Computed values

## Li4Y3PaTe8 (lithium yttrium protactinium telluride) in R-3m
r²SCAN+rVV10 results
distance to the convex hull: 22 meV/atom
cohesive energy: 4.29 eV atom⁻¹
DOS at the Fermi level: 0.38 per eV per atom
Sommerfeld parameter γ from the bare DOS at E_F: 14.6 mJ/(mol K²)
density ρ: 5.62 g/cm3
energy of formation including the spin-orbit interaction: -1.383 eV atom⁻¹

## SrIrAs2 (strontium iridium arsenide) in R-3m
r2SCAN meta-GGA results
distance to the convex hull: 99 meV/atom
cohesive energy: 4.44 eV atom⁻¹
DOS at the Fermi level: 0.40 per eV per atom
Sommerfeld parameter γ from the bare DOS at E_F: 3.80 mJ/(mol K²)
density ρ: 8.44 g/cm3
energy of formation including the spin-orbit interaction: -0.769 eV atom⁻¹

## intermetallic PdAu5Zn4 in P4/mmm
r2SCAN meta-GGA results
distance to the convex hull: 56 meV/atom
cohesive energy: 2.93 eV atom⁻¹
DOS at the Fermi level: 0.28 per eV per atom
Sommerfeld parameter γ from the bare DOS at E_F: 6.5 mJ/(mol K²)
density ρ: 14.31 g/cm3
energy of formation including the spin-orbit interaction: -0.222 eV atom⁻¹

## Sr2Ag3Sn2 in C2/m
r2SCAN meta-GGA results
distance to the convex hull: 89 meV/atom
cohesive energy: 3.08 eV atom⁻¹
DOS at the Fermi level: 0.24 per eV per atom
Sommerfeld parameter γ from the bare DOS at E_F: 3.92 mJ/(mol K²)
density ρ: 6.66 g/cm3
energy of formation including the spin-orbit interaction: -0.406 eV atom⁻¹

## intermetallic RuPt2Al3 in P4/mmm
r2SCAN meta-GGA results
distance to the convex hull: 59 meV/atom
cohesive energy: 5.72 eV atom⁻¹
DOS at the Fermi level: 0.22 per eV per atom
Sommerfeld parameter γ from the bare DOS at E_F: 3.12 mJ/(mol K²)
density ρ: 11.37 g/cm3
energy of formation including the spin-orbit interaction: -0.961 eV atom⁻¹

## intermetallic VCr2Rh5 in I4/mmm
r2SCAN meta-GGA results
distance to the convex hull: 86 meV/atom
cohesive energy: 5.06 eV atom⁻¹
DOS at the Fermi level: 1.05 per eV per atom
Sommerfeld parameter γ from the bare DOS at E_F: 19.84 mJ/(mol K²)
density ρ: 10.25 g/cm3

## intermetallic Mg3Zn2In2 in C2/m
r2SCAN meta-GGA results
distance to the convex hull: 98 meV/atom
cohesive energy: 1.89 eV atom⁻¹
DOS at the Fermi level: 0.31 per eV per atom
Sommerfeld parameter γ from the bare DOS at E_F: 5.18 mJ/(mol K²)
density ρ: 4.93 g/cm3

## intermetallic Ti5Mn4Rh in P4/mmm
r2SCAN meta-GGA results
distance to the convex hull: 4 meV/atom
cohesive energy: 4.48 eV atom⁻¹
DOS at the Fermi level: 0.67 per eV per atom
Sommerfeld parameter γ from the bare DOS at E_F: 15.8 mJ/(mol K²)
density ρ: 6.79 g/cm3

## La2Fe2Ge2C in C2/m
r2SCAN meta-GGA results
distance to the convex hull: 7 meV/atom
cohesive energy: 5.18 eV atom⁻¹
DOS at the Fermi level: 0.13 per eV per atom
Sommerfeld parameter γ from the bare DOS at E_F: 2.17 mJ/(mol K²)
density ρ: 6.80 g/cm3

## ScTi4In5 in P4/mmm
r2SCAN meta-GGA results
distance to the convex hull: 11 meV/atom
cohesive energy: 3.79 eV atom⁻¹
DOS at the Fermi level: 0.50 per eV per atom
Sommerfeld parameter γ from the bare DOS at E_F: 11.8 mJ/(mol K²)
density ρ: 6.82 g/cm3

## LaPt2P2 (lanthanum platinum phosphide) in I4/mmm
r2SCAN meta-GGA results
distance to the convex hull: 83 meV/atom
cohesive energy: 5.56 eV atom⁻¹
DOS at the Fermi level: 0.17 per eV per atom
Sommerfeld parameter γ from the bare DOS at E_F: 2.00 mJ/(mol K²)
density ρ: 10.9 g/cm3
energy of formation including the spin-orbit interaction: -1.129 eV atom⁻¹

## intermetallic LaIrIn4 in Cmcm
r2SCAN meta-GGA results
distance to the convex hull: 0.0 meV/atom
cohesive energy: 4.02 eV atom⁻¹
DOS at the Fermi level: 0.34 per eV per atom
Sommerfeld parameter γ from the bare DOS at E_F: 4.74 mJ/(mol K²)
density ρ: 9.16 g/cm3
energy of formation including the spin-orbit interaction: -0.573 eV atom⁻¹